NaCl-type aluminium arsenide by DFT (PBEsol) → unit cell volume (8 atoms) 144.9 Å³
niobium(IV) sulfide in Cmcm by r2SCAN+D3(BJ) → unit cell volume (Z = 4) 230.0 Å³
iridium(IV) selenide in P42/mnm by SCAN → unit cell volume 121.5 Å³, number of atoms in the cell 6
Ir3Pt in R-3m by PET-MAD-S 1.6 (machine-learned potential) → unit cell volume (hexagonal axes) 174.4 Å³, number of atoms in the cell 12, volume per atom 14.53 Å³